Simulation summary

crystal & symmetry & system & functional & result & measured \\
\hline
RhO2 & Pa-3 & - & r2SCAN & energy above hull 56 meV/atom; cohesive energy 4.61 eV/atom; states at Fermi level 0.33 per eV per atom; unenhanced Sommerfeld coefficient 2.37 mJ/(mol K²); density 7.89 g/cm³ & RhO2 (P42/mnm): density = 7.2 g/cm³ \\
tetragonal InZnMg$_{2}$ & P4/mmm & - & r2SCAN & energy above hull 55 meV/atom; cohesive energy 1.91 eV/atom; states at Fermi level 0.34 per eV per atom; unenhanced Sommerfeld coefficient 3.24 mJ/(mol K²); density 4.72 g/cm³ & - \\
trigonal Sn$_{2}$TaTi$_{3}$C$_{2}$ & P3m1 & - & r2SCAN & energy above hull 24 meV/atom; cohesive energy 6.18 eV/atom; states at Fermi level 0.46 per eV per atom; unenhanced Sommerfeld coefficient 8.64 mJ/(mol K²); density 8.11 g/cm³; formation energy with spin-orbit coupling -0.707 eV/atom & - \\
LaNiCuIn5 & Imm2 & - & r2SCAN & energy above hull 48 meV/atom; cohesive energy 3.40 eV/atom; states at Fermi level 0.37 per eV per atom; unenhanced Sommerfeld coefficient 6.88 mJ/(mol K²); density 7.94 g/cm³ & - \\
monoclinic RhGe$_{2}$ & C2/m & - & r2SCAN & energy above hull 67 meV/atom; cohesive energy 4.70 eV/atom; states at Fermi level 0.27 per eV per atom; unenhanced Sommerfeld coefficient 1.92 mJ/(mol K²); density 8.48 g/cm³ & - \\
K2LaBiTe4 & P2/m & - & r2SCAN+rVV10 & vibrational entropy (50 K) 75.2 J/(mol K); vibrational entropy (100 K) 176.8 J/(mol K); vibrational entropy (200 K) 304.0 J/(mol K); vibrational entropy (298 K) 381.6 J/(mol K); vibrational entropy (600 K) 520.0 J/(mol K); vibrational entropy (1000 K) 621.6 J/(mol K) & - \\
Ti2Si & Pnma & - & r2SCAN & energy above hull 55 meV/atom; cohesive energy 5.34 eV/atom; states at Fermi level 0.57 per eV per atom; unenhanced Sommerfeld coefficient 4.05 mJ/(mol K²); density 4.33 g/cm³ & - \\
tetragonal Zn$_{2}$MnSr$_{2}$As$_{2}$O$_{2}$ & I4/mmm & - & r2SCAN & energy above hull 10 meV/atom; cohesive energy 3.92 eV/atom; states at Fermi level 0.06 per eV per atom; unenhanced Sommerfeld coefficient 1.35 mJ/(mol K²); density 5.67 g/cm³ & - \\
monoclinic Co$_{4}$Rh & C2/m & - & PBEsol+DMFT & electronic heat capacity coefficient γ 58.15 mJ/(mol K²) & - \\
tetragonal NiPt$_{2}$(001) surface & I4/mmm & thickness t = 22.0 Å & PBEsol+DMFT & electronic heat capacity coefficient γ 19.302 mJ/(mol K²) & - \\
Ba2Sr3Mg4 & P-3m1 & - & r2SCAN & energy above hull 69 meV/atom; cohesive energy 1.82 eV/atom; states at Fermi level 0.97 per eV per atom; unenhanced Sommerfeld coefficient 20.52 mJ/(mol K²); density 2.82 g/cm³ & - \\
Cu$_{3}$Sn phase & - & - & r2SCAN & volume change on forming from the elements -9.40 %; heat of formation -0.744 kJ/mol; energy above competing phases 9.2 kJ/mol & - \\
monoclinic RuSbAs & P2$_{1}$/c & - & PBEsol & lowest optical phonon at the zone centre (negative if imaginary) 68.93 cm⁻¹; mean linear thermal expansion coefficient at 300 K 7.224 10⁻⁶/K; mean Grüneisen parameter at 300 K 1.357; heat capacity at constant pressure at 300 K 72.75 J/(mol K); entropy at 298.15 K 103.41 J/(mol K) & - \\
AuCd-type PtNb & - & - & PBEsol+DMFT & electronic heat capacity coefficient γ 3.970 mJ/(mol K²) & - \\
tetragonal RhFe$_{2}$Cr & I$\bar{4}$m2 & - & PBEsol+DMFT & electronic heat capacity coefficient γ 31.684 mJ/(mol K²) & - \\
monoclinic PdSc$_{2}$Si$_{2}$ & C2/m & - & r2SCAN & energy above hull 13 meV/atom; cohesive energy 5.25 eV/atom; states at Fermi level 0.41 per eV per atom; unenhanced Sommerfeld coefficient 4.85 mJ/(mol K²); density 4.85 g/cm³ & - \\